First-principles data

MgNb4Pt5 [P4/mmm] was studied in DFT-r2SCAN, where its width of hyperbolic range equals 0.00 eV and its mean interband ε2 from 800 to 2500 nm equals 45.

Pt2MgLa [R-3m, No. 166] was studied in DFT-r2SCAN, where its width of hyperbolic range equals 0.00 eV and its mean interband ε2 from 800 to 2500 nm equals 30.

Within DFT-r2SCAN, Sc2Pt2CuZn [Ibam] is found to have a width of hyperbolic range of 0.00 eV and a mean interband ε2 from 800 to 2500 nm of 36.

Within DFT-r2SCAN, ScPd4Zn3 [R-3m] is found to have a width of hyperbolic range of 0.00 eV and a mean interband ε2 from 800 to 2500 nm of 20.

Ca2Mg2GeSi [P-6m2] was studied in DFT-r2SCAN, where its width of hyperbolic range equals 0.00 eV and its mean interband ε2 from 800 to 2500 nm equals 2.6.

PtPd4Sr [Cmmm, No. 65] was studied in DFT-r2SCAN, where its width of hyperbolic range equals 0.00 eV and its mean interband ε2 from 800 to 2500 nm equals 38.

Within DFT-r2SCAN, CuPd2Ba2 [Immm, No. 71] is found to have a width of hyperbolic range of 0.00 eV and a mean interband ε2 from 800 to 2500 nm of 20.

AlGa2Ni5 [I4/mmm, No. 139] was studied in DFT-r2SCAN, where its width of hyperbolic range equals 0.00 eV and its mean interband ε2 from 800 to 2500 nm equals 40.

Within DFT-r2SCAN, Au2CuMg3 [Cmmm, No. 65] is found to have a width of hyperbolic range of 0.00 eV and a mean interband ε2 from 800 to 2500 nm of 30.

Ag2PoSe3 [C2/c] was studied in r2SCAN+rVV10, where its width of hyperbolic range equals 0.00 eV and its mean interband ε2 from 800 to 2500 nm equals 40.

Within DFT-r2SCAN, CuPdSb2 [P-3m1, No. 164] is found to have a width of hyperbolic range of 0.00 eV and a mean interband ε2 from 800 to 2500 nm of 52.

NiTi2Hf [P4/mmm, No. 123] was studied in DFT-r2SCAN, where its width of hyperbolic range equals 0.00 eV and its mean interband ε2 from 800 to 2500 nm equals 54.

Within DFT-r2SCAN, ZnIr3Y2 [R-3m, No. 166] is found to have a width of hyperbolic range of 0.00 eV and a mean interband ε2 from 800 to 2500 nm of 47.

Within DFT-r2SCAN, Ba4PtGa3 [Pmm2] is found to have a width of hyperbolic range of 0.00 eV and a mean interband ε2 from 800 to 2500 nm of 22.

Pt2ThAc [R-3m, No. 166] was studied in DFT-r2SCAN, where its width of hyperbolic range equals 0.00 eV and its mean interband ε2 from 800 to 2500 nm equals 20.

Within DFT-r2SCAN, CuTc3Ce2 [C2/m, No. 12] is found to have a width of hyperbolic range of 0.00 eV and a mean interband ε2 from 800 to 2500 nm of 69.